Calculated properties

formula; symmetry; method; result
InTeSe3; P21/m; r2SCAN+rVV10; "band centre from the Fermi level (filled shells, Te 5p) -3.86 eV; electrons per atom (filled shells, Se 4p) 4.4; band centre from the Fermi level (filled shells, Se 4p) -2.63 eV"
La3Co4P4; Immm, #71; r2SCAN; band centre from the Fermi level (filled shells, P 3p) -4.00 eV